Computed values

With DFT (r2SCAN), we obtain for the LaPt (010) surface in Cmcm, #63 a ΔE_ads of undissociated CH₄ at the r²SCAN level of -0.15 eV.